DFT results

Formula & Symmetry & Functional & Result \\
\hline
LiAgPb$_{2}$I$_{6}$ & R3 & GGA-PBEsol & unit cell volume (hexagonal axes, 30 atoms) 1082 Å³; volume per atom 36.07 Å³ \\
KNiF$_{4}$ & P2$_{1}$/c & r2SCAN+rVV10 & unit cell volume 155.2 Å³; number of formula units Z 2 \\
HgSi$_{2}$O$_{5}$ & P2$_{1}$/c & r²SCAN & unit cell volume 510.4 Å³; number of formula units Z 4 \\
ZnCdGeSiAs$_{4}$ & I-4 & r²SCAN & unit cell volume 372.9 Å³; number of formula units Z 2 \\
Sr$_{2}$AgHg & Amm2 & PET-OMAD-S (machine-learned potential) & unit cell volume (Z = 2) 251.0 Å³; volume per atom 31.38 Å³ \\
ZrSnS$_{4}$ & C2/c & PET-OMat-S+D3(BJ) (machine-learned potential) & unit cell volume 537.0 Å³; number of formula units Z 4 \\
Ba$_{2}$MgInAl$_{6}$ & C222 & HSE & unit cell volume (20 atoms) 497.9 Å³ \\
NbW$_{3}$ & Immm & LDA & unit cell volume (Z = 2) 125.6 Å³ \\
Ni2MnV3(PO4)6 & P1 & r2SCAN+U & unit cell volume 424.8 Å³; number of formula units Z 1 \\
Zn$_{3}$S$_{2}$Se & Cc & LDA & unit cell volume 465.4 Å³; number of formula units Z 4 \\
Y$_{2}$Ni$_{2}$Ir$_{2}$P$_{3}$ & I-4m2 & r²SCAN & unit cell volume 283.7 Å³; number of atoms in the cell 18 \\
Mn$_{3}$Co$_{3}$In$_{2}$N$_{2}$ & Pmmm & MACE-MPA-0 (machine-learned potential) & unit cell volume 119.0 Å³; number of atoms in the cell 10 \\
BaMgOPo & P6$_{3}$mc & PET-MAD-S 1.6 (machine-learned potential) & unit cell volume (8 atoms) 225.0 Å³; volume per atom 28.13 Å³ \\
rhombohedral graphite (C) & R-3m & r2SCAN+rVV10 & unit cell volume (hexagonal axes) 52.43 Å³; number of atoms in the cell 6 \\
CoFe$_{7}$ & Fm-3m & r2SCAN+rVV10 & unit cell volume (32 atoms) 377.9 Å³; volume per atom 11.81 Å³ \\
Ta$_{2}$AsP & Imm2 & GGA-PBE & unit cell volume 134.0 Å³; number of atoms in the cell 8 \\
Y$_{3}$PbC & Pm-3m & GGA-PBEsol & unit cell volume (5 atoms) 114.3 Å³ \\
Ni$_{3}$Sn$_{2}$Pb & R32 & HSE & unit cell volume (hexagonal axes, Z = 6) 627.5 Å³ \\
Sn$_{3}$SiGe & Imm2 & PET-OMAD-S (machine-learned potential) & unit cell volume 573.1 Å³; number of formula units Z 4; volume per atom 28.65 Å³ \\
CsCd4As3 & P4/mmm & revPBE & unit cell volume (Z = 1) 233.0 Å³ \\
tetragonal TlInSe$_{2}$ & I4/mcm & r2SCANh & unit cell volume 460.0 Å³; number of formula units Z 4; volume per atom 28.75 Å³ \\
K$_{4}$SnSe$_{4}$ & P-43n & r2SCAN+rVV10 & unit cell volume (72 atoms) 2430 Å³ \\
Am$_{3}$Si$_{6}$N$_{11}$ & P4bm & r²SCAN & unit cell volume (40 atoms) 490.0 Å³ \\
CsTaW$_{3}$Te$_{2}$S$_{6}$ & P-6m2 & r2SCAN+rVV10 & unit cell volume 334.6 Å³; number of atoms in the cell 13 \\
LaNi$_{3}$CuZn & P2/m & r²SCAN & unit cell volume (6 atoms) 88.62 Å³ \\
La$_{2}$Ga$_{2}$O$_{2}$Se$_{3}$S & Pmc2$_{1}$ & SevenNet-0 (machine-learned potential) & unit cell volume (Z = 2) 406.3 Å³ \\
berlinite-type GaPO$_{4}$ & - & r2SCAN+rVV10 & unit cell volume (18 atoms) 223.9 Å³ \\
Ta$_{6}$AuIn & F4$_{1}$32 & r²SCAN & unit cell volume (64 atoms) 1158 Å³ \\
CrB-type NbB & - & BEEF-vdW & unit cell volume (Z = 4) 91.84 Å³ \\
CdI2-type GeI$_{2}$ & - & HSE & unit cell volume (3 atoms) 119.3 Å³ \\
Ga$_{3}$SbBi$_{2}$ & P3m1 & PET-OMAD-S (machine-learned potential) & unit cell volume 183.5 Å³; number of atoms in the cell 6 \\
TiMo8 & C2/m & MACE-MPA-0 (machine-learned potential) & unit cell volume (Z = 2) 282.9 Å³ \\